DFT results

We ran GW (G0W0 from r²SCAN) on cubic rubidium palladium hydride (Rb2PdH6) [Fm-3m, No. 225] and found that its computed minimum vertical band gap is 6.187 eV.

When rhombohedral indium niobium fluoride (InNbF6) [R-3m, No. 166] is calculated with DFT-r2SCAN, the me* in the ab plane is 24 m₀ and the conduction-band effective mass along c is 24 m₀.

When BiCuOSe [P4/nmm] is calculated with DFT-r2SCAN, the 1D u_rms(Bi) at 298 K is 0.100 Å, the 1D u_rms(Cu) at 298 K is 0.144 Å, the 1D u_rms(O) at 298 K is 0.092 Å and the 1D u_rms(Se) at 298 K is 0.103 Å.

We ran r²SCAN, harmonic on Ti2Fe2Ir2ZnSi [P4mm] and found that its r²SCAN maximum phonon frequency ω_max is 442 1/cm, its softest cell-doubling zone-boundary phonon in r2SCAN (imaginary frequencies given as negative) is 42 1/cm, its edge wavenumber ratio ν_high/ν_low for the first gap in the r2SCAN lattice vibration spectrum (1 in the absence of a gap) is 1, its single-axis r.m.s. atomic displacement √⟨u²⟩ of Zn at T = 0 K (r2SCAN meta-GGA) is 0.0372 Å, its centroid of the Zn-projected phonon DOS calculated with r2SCAN is 203 1/cm and its zinc mean force constant ⟨F⟩ calculated with r2SCAN is 168 N/m.

We ran ensemble Monte Carlo (on r²SCAN's valleys corrected by HSE06) on KCu2TaS4 [Ama2] (remark: with couplings borrowed from higher states) and found that its MC-simulated electron mobility μn along the applied field is 8 cm2/V·s, its average electron energy at 100 kV/cm is 0.051 eV, its mean electron velocity over the first 50 nm of travel (E = 100 kV/cm) is 0.08 10⁷ cm/s and its electron drift velocity at 100 kV/cm is 0.08 10⁷ cm/s.

When tetragonal iron cobalt silicide (Fe2CoSi) [P4mm, No. 99] is calculated with DFT-r2SCAN, the d(log moment)/d(log volume) is 0.71 and the hydrostatic bulk modulus is 212 GPa.

We ran DFT-HSE06 on CaCd2O3 [P-3m1] and found that its computed Eg^dir is 2.33 eV and its computed energy gap including spin-orbit interaction is 2.32 eV.

When tetragonal intermetallic V7Pd [I4/mmm, No. 139] is calculated with DFT-r2SCAN, the formation energy is -0.09 eV/atom.

We ran r²SCAN+rVV10 on monoclinic strontium gold bismuth antimonide (SrAu2BiSb) [P2_1/m, No. 11] and found that its strontium electric field gradient (Vzz) is 0.51 ×10²¹ V/m², its asymmetry parameter η of the Sr EFG tensor is 0.43, its absolute value of the nuclear quadrupole coupling constant of strontium is 3.74 MHz, its highest nuclear quadrupole resonance frequency of strontium is 0.614 MHz, its bismuth electric field gradient (Vzz) is -40.6 ×10²¹ V/m² and its asymmetry parameter η of the Bi EFG tensor is 0.22.

When monoclinic sodium lead magnesium oxide (Na2Pb2MgO6) [C2/m, No. 12] is calculated with DFT-HSE06, the computed electronic band gap is 2.70 eV.

When monoclinic aluminum niobate is calculated with HISS, the computed minimum vertical band gap is 6.353 eV.

When monoclinic GeIn2MgN4 [Pc, No. 7] is calculated with DFT-r2SCAN, the compression modulus is 150 GPa.

We ran r²SCAN+rVV10 on trigonal PtTe2(0001)/orthorhombic SrGd2O4(001) (remark: this method failed a lab check: work of separation) and found that its W_sep is 0.49 J/m^2.

When a (10-10) slab of intermetallic Sc6Zr2Ag (~15 Å thick, indexed on the ordered crystal's axes, outermost Sc replaced by Y) is calculated with DFT-PBEsol, the work function is 3.52 eV.

We ran DFT-r2SCAN on hexagonal scandium copper arsenide (Sc6CuAs2) [P-62m, No. 189] and found that its average Bader charge of Sc is 1.24 e, its average Bader charge of Cu is -2.98 e and its average Bader charge of As is -2.23 e.

We ran vdW-DF3-opt2 on Ta4AlC3 [P63/mmc] and found that its elastic modulus C33 is 423 GPa, its elastic modulus C44 is 145 GPa and its elastic modulus C66 is 164 GPa.

When tetragonal intermetallic Fe5Co3 [P4/mmm, No. 123] is calculated with DFT-r2SCAN, the d(log moment)/d(log volume) is 0.38 and the hydrostatic bulk modulus is 203 GPa.

We ran DFT-r2SCAN on rhombohedral intermetallic MgAg5 [R32, No. 155] and found that its nearest-neighbour spacing d(Ag–Ag) is 2.89 Å and its first-neighbor distance r(Mg–Ag) is 2.90 Å.

We ran DFT-r2SCAN on cubic ordered Ba0.75Sr0.25O [Pm-3m, No. 221] and found that its valence-band separation Ev1 − Ev2 is 0.00 eV.

We ran DFT-r2SCAN on PdZnIn [I4/mmm] and found that its modulus of rigidity is 26.6 GPa, its Young's modulus of elasticity is 73.3 GPa, its Poisson's ratio ν is 0.38, its ρ is 9.05 g/cm3, its hydrostatic bulk modulus is 94.2 GPa and its universal elastic anisotropy (AU) is 1.0.

When LiNd2HO3 [Immm] (at 300 K) is calculated with DFT-r2SCAN, the lattice thermal conductivity along the a axis within a single 100 nm grain is 3.9 W/m-K, the lattice thermal conductivity κL of an individual 100 nm crystallite along the b axis is 3.8 W/m-K and the c-axis lattice thermal conductivity of a single 100 nm grain is 3.5 W/m-K.

We ran r²SCAN+rVV10 on monoclinic gold fluoride (Au3F8) [P2_1/c, No. 14] (for T = 300 K) and found that its cubic anharmonic force as a percentage of the harmonic force at classical thermal displacements is 18, its percent 4-phonon contribution to τ⁻¹ of heat-carrying phonons is 15 and its wave-like tunneling share of κL in percent is 16.

We ran MACE-MPA-0 (machine-learned potential) on rhombohedral BaO6OsRhSr [R3, No. 146] and found that its cell volume per atom is 13.4 Å³ per atom.

When monoclinic bismuth titanium tantalum oxide (BiTi2TaO8) [C2/m, No. 12] is calculated with DFT-r2SCAN, the formation energy is -2.76 eV/atom.

When Zn substituting for In in orthorhombic indium(III) selenide (In2Se3) [Imm2, No. 44] is calculated with r²SCAN+rVV10 with HSE06 band edges (remark: further charges may be stable), the acceptor level (−1/0) above Ev is 0.52 eV and the acceptor level (−1/0) below Ec is 0.62 eV.

When monoclinic bismuth disulfide (BiS2) [C2/m, No. 12] is calculated with r²SCAN+SOC (remark: The undoped crystal's own electrons and holes change the coefficient by 10 μV/K or more up to 10¹⁸ per cm³ at 900 K, and the second set's often at heavier doping and lower temperature too. Those values hang on the gap, and on giving electrons and holes the same relaxation time. r2SCAN usually makes a gap too narrow. HSE06 gives these bands a gap of 1.47 eV), the undoped electrical conductivity over relaxation time at 600 K is 0.00046 ×10¹⁸ per Ω m s and the undoped electrical conductivity over relaxation time at 900 K is 0.027 ×10¹⁸ per Ω m s.

When monoclinic potassium iron selenide (K3FeSe3) [P2_1/c, No. 14] is calculated with r²SCAN+rVV10, the ΔE to next VB (same spin) is 0.00 eV.

We ran r²SCAN+rVV10 on orthorhombic potassium pentaselenide (K2Se5) [P2_12_12_1, No. 19] and found that its modulus of rigidity is 8.7 GPa, its Young's modulus of elasticity is 22.4 GPa, its Poisson's ratio ν is 0.29, its ρ is 3.87 g/cm3, its hydrostatic bulk modulus is 17.6 GPa and its universal elastic anisotropy (AU) is 0.11.

When rhombohedral potassium strontium ruthenium oxide (KSr3RuO6) [R-3c, No. 167] (double counting: following, bands: pbesol, kelvin: 600) is calculated with PBEsol+DMFT at 600 K, the magnetic-ion share of the DMFT DOS at the gap edge where that share is smaller (0 if gapless or if a wide band sets the gap) is 49 %.

We ran DFT-HSE06 on tetragonal COV2 [I4_1/amd, No. 141] and found that its density of states N(E) averaged over approximately EF ± 0.2 eV is 0.538 states/eV per atom.

When a-As0.13Te0.15Se0.72 is calculated with r²SCAN+rVV10, the mass density is 4.590 g/cm3, the Young's modulus of elasticity is 14.338 GPa, the ⟨CN⟩ is 2.157 and the mean bond distance is 2.459 Å.

We ran DFT-r2SCAN on Zr6NiSn2H10 [P-62c] and found that its Im ε_inter at ħω = 0.5 eV is 71, its Im ε_inter at ħω = 0.75 eV is 52, its Im ε_inter at ħω = 1 eV is 37, its Im ε_inter at ħω = 1.25 eV is 30, its Im ε_inter at ħω = 1.5 eV is 25 and its Im ε_inter at ħω = 2 eV is 19.